First-principles data

formula	space group	system	method	remark	surface formation energy [J m-2]	expt.
PrCo2In	Pmma	(100) surface, ending in half a plane of Co over PrCoIn	DFT (r2SCAN)	-	1.26	-
TiIr2	C2/m	(11-1) facet	DFT (r2SCAN)	-	2.74	-
trifluorosulfonium tetrafluoroborate	Pnma	(111) facet	r2SCAN+rVV10	perhaps lowered by a distortion	0.10	-
Pd3Cu21Ag2Au10	C2/m	(001) surface	DFT (PBEsol)	-	0.98	-
CsLiZrF6	P312	(11-20) facet, slab thickness = 5.5 Å	DFT (r2SCAN)	-	0.22	-
ordered In0.5Al0.5Sb	Cm	(010) facet, slab thickness = 5.6 Å	DFT (PBEsol)	-	0.27	-
lithium monoboride	R-3m	(0001) facet	r2SCAN+D4	-	0.23	-
W3Mo	P4/mmm	(001) surface, ending in half a plane of WMo over 2 W	DFT (r2SCAN)	-	4.12	-
Sr4GaBi	C2/c	(001) surface, 12.3 Å film	HSE12	doubtful: it includes the strain energy of another functional's geometry	0.44	-
Ag2In2GeSe6	Cc	(111) facet	r2SCAN+rVV10	-	0.45	-
Ba5Bi2O2	Ima2	(110) surface	r2SCAN+rVV10	-	0.58	-
LiScIrSb	F-43m	(111) surface	DFT (r2SCAN)	may be polar	1.24	-
Ba4GaO	Cmcm	(112) facet	DFT (r2SCAN)	-	0.23	-
AgMo3O6(PO4)2	P21/m	(100) facet, top layer Ag, then O	r2SCAN+U	-	0.14	-
Sc3NiSn2	Pnma	(013) facet	r2SCAN+rVV10	-	1.30	-
Y2AlGe3	Pnma	(101) facet, top layer Y, then Al and Ge	DFT (r2SCAN)	-	0.89	-
Ba2VO(PO4)2	C2/c	(110) surface, ending in O over O and BaO	r2SCAN+U	-	0.63	-
Hf4MoIr3	I4/mmm	(001) surface	DFT (r2SCAN)	-	2.18	-
HgZnSiSe4	I-4	(101) surface	r2SCAN+rVV10	-	0.36	-
Sr2Ca(BO3)2	C2/m	(001) facet	DFT (r2SCAN)	-	0.61	-
Ti4VAl2CN2	R3m	(0001) surface	DFT (r2SCAN)	-	2.46	-
A-site-ordered perovskite LaCu3Ru4O12	-	(211) facet	DFT (r2SCAN)	-	1.52	-
Li8SrAl4	I4/mmm	(112) facet	DFT (r2SCAN)	-	0.74	-
PbTe3	P4/mmm	(111) surface	r2SCAN+rVV10	-	0.33	-
Rb4Pd2PoSe2S	Pmm2	(001) surface	r2SCAN+rVV10	may be polar	0.49	-
Zr3S2	P63/mmc	(10-15) facet	DFT (r2SCAN)	-	1.68	-
HfCrCo	Amm2	(013) facet	DFT (r2SCAN)	-	2.37	-
CsCl-type quicklime	-	(221) facet	DFT (r2SCAN)	-	0.31	CaO (Fm-3m): mean surface energy 1.31 J/m² (298 K, surface enthalpy)
Ba2SnTe2Se2	P21/m	(010) facet, top layer Se, then Ba2SnTe2	r2SCAN+rVV10	-	0.39	-
Ag6Al	R-3	(0001) facet, slab thickness = 4.7 Å	DFT (LDA)	doubtful: it includes the strain energy of another functional's geometry	1.30	-
ZrPtSi	Pnma	(001) facet, top layer Zr, then Si	DFT (r2SCAN)	-	2.48	-
Ta2Co3Si	P63/mmc	(11-23) facet	DFT (r2SCAN)	-	2.92	-